InSc4C2As [P-6m2] / r²SCAN / unit-cell volume (8 atoms) 139.6 Å³
BiAlPd6 [Amm2] / r²SCAN / unit-cell volume 760.8 Å³ / number of atoms in the cell 48 / volume per atom 15.85 Å³
Cu3Ni [P4/mmm] / r²SCAN+rVV10 / unit-cell volume 44.00 Å³ / number of atoms in the cell 4 / volume per atom 11.00 Å³
GaPt5 [P2/m] / HSE06 / unit-cell volume (Z = 1) 89.76 Å³